compound; symmetry; method; remark; result
LaGdGa₂Al₆; Amm2; DFT (r2SCAN); -; "cell volume (20 atoms) 401.7 Å³; volume per atom 20.09 Å³"
In2GaAlSe6; C2/c; hybrid DFT (HSE06); -; "cell volume 1075 Å³; number of formula units Z 4; volume per atom 26.87 Å³"
rock-salt SrTe; -; PET-OMAD-S (machine-learned potential); -; "cell volume 288.4 Å³; number of formula units Z 4"
RbCdGaF₆; Imma; DFT (r2SCAN); -; cell volume (Z = 4) 559.1 Å³
MgTaAu₆; P4/mmm; DFT (PBEsol); -; "cell volume 137.4 Å³; number of atoms in the cell 8"
NeBe₃AlF₉; R32; DFT (r2SCAN); -; cell volume (hexagonal axes, 42 atoms) 593.5 Å³
RuCo₂PdSi₈; P4/mmm; DFT (PBE); -; "cell volume 170.3 Å³; number of atoms in the cell 12; volume per atom 14.19 Å³"
FrCdAs; P-6m2; DFT (r2SCAN); -; cell volume (Z = 1) 109.0 Å³
AgIn₃As₂S₂; P-4m2; DFT (r2SCAN); -; cell volume (Z = 1) 212.2 Å³
stannite-type Cu₂ZnGeTe₄; -; DFT (PBEsol); -; "cell volume 427.6 Å³; number of formula units Z 2"
WMoN2; Pmm2; SevenNet-0 (machine-learned potential); -; "cell volume (4 atoms) 41.65 Å³; volume per atom 10.41 Å³"
In₆TeSe₂S₃; P3m1; MACE-MPA-0+D3(BJ) (machine-learned potential); -; "cell volume 352.9 Å³; number of formula units Z 1"
TiHfCN; P4/mmm; SevenNet-l3i5 (machine-learned potential); -; cell volume (4 atoms) 44.94 Å³
MnGe₃Se₃Te; P4/mmm; MACE-MPA-0 (machine-learned potential); not the ground state; "cell volume 184.3 Å³; number of atoms in the cell 8; volume per atom 23.04 Å³"
Mg₂PtAl; P6₃/mmc; DFT (r2SCAN); -; cell volume (8 atoms) 141.6 Å³
CaMn₂GeN₄; Pc; DFT (r2SCAN); -; "cell volume 202.6 Å³; number of formula units Z 2"